Computed values

SevenNet-l3i5 (machine-learned potential) run on manganese(II) aluminate spinel [No. 227] (remark: not the ground state) finished: conventional cell volume (Z = 8) = 572.5 Å³
GGA-PBEsol run on In2NP [P-4m2] finished: conventional cell volume (Z = 1) = 80.08 Å³